At the PBEsol level, monoclinic Cr1 Fe2 Te4 (#8) (in the unit cell of CrV2Te4) shows a mean distance to the nearest neighbour of 2.600 Å and a mean distance from the Fe site to its 9 nearest neighbours of 2.847 Å. At the r2SCAN level, tetragonal Cd4 Se5 Sn1 (#82) ((001) in-plane biaxial strain of +3%, no out-of-plane cell relaxation) shows a mean distance to the nearest neighbour of 2.737 Å, a shortest distance from Se to its first shell of neighbours of 2.713 Å and a longest distance from Se to its first shell of neighbours of 2.947 Å. At the HSE06 level, CsAgO (I4/mmm) (on the lattice of CsAuO) shows a mean distance to the nearest neighbour of 2.365 Å and a mean distance from the Ag site to its 2 nearest neighbours of 2.053 Å. At the r2SCAN level, a monoclinic Al5 Ni4 Ru1(110) slab (#12) (thickness t = 7.7 Å) shows a mean distance to the nearest neighbour of 2.396 Å, a distance between the film's outermost nuclei of 6.809 Å and a shortest distance between two atoms of 2.294 Å. According to r2SCAN, a tetragonal Mo4 Nb5 Ru1(110) slab (#123) (thickness t = 9.0 Å) has a mean distance to the nearest neighbour of 2.688 Å, a distance between the film's outermost nuclei of 6.730 Å and a shortest distance between two atoms of 2.552 Å. According to PBEsol, monoclinic Au6 In1 Sn2 (#12) (+1.5% [100]/[010] shear strain) has a mean distance to the nearest neighbour of 2.832 Å, a shortest distance from In to its first shell of neighbours of 2.834 Å and a longest distance from In to its first shell of neighbours of 2.913 Å. According to r2SCAN, a monoclinic Ag2 Cu1 In4(001) slab (#12) (thickness t = 10.5 Å) has a mean distance to the nearest neighbour of 2.678 Å, a distance between the film's outermost nuclei of 8.680 Å and a shortest distance between two atoms of 2.662 Å. According to r2SCAN, Tl6WO12 (R-3) (+2.25% shear strain between [11-20] and [0001]) has a mean distance to the nearest neighbour of 2.056 Å, a shortest distance from O to its first shell of neighbours of 1.926 Å and a longest distance from O to its first shell of neighbours of 2.415 Å. According to r2SCAN, an orthorhombic Co6 Ta1 Ti5(010) slab (#65) (thickness t = 6.3 Å) (remark: doubtful) has a mean distance to the nearest neighbour of 2.521 Å, a distance between the film's outermost nuclei of 4.406 Å and a shortest distance between two atoms of 2.431 Å. According to r2SCAN, Cu2Al3 (P-3m1) (+2.4% uniaxial strain along [1-100], other dimensions held) has a mean distance to the nearest neighbour of 2.462 Å, a shortest distance from Al to its first shell of neighbours of 2.448 Å and a longest distance from Al to its first shell of neighbours of 3.005 Å. At the HSE06 level, tetragonal Ag2 K1 P1 Se4 (#121) (in the unit cell of KAg2PS4) shows a mean distance to the nearest neighbour of 2.388 Å and a mean distance from the Se site to its first shell of neighbours of 2.170 Å. According to PBEsol, CdZnS2 (R3m) (+1.5% shear strain between [0001] and [11-20]) has a mean distance to the nearest neighbour of 2.385 Å, a shortest distance from S to its first shell of neighbours of 2.310 Å and a longest distance from S to its first shell of neighbours of 2.509 Å.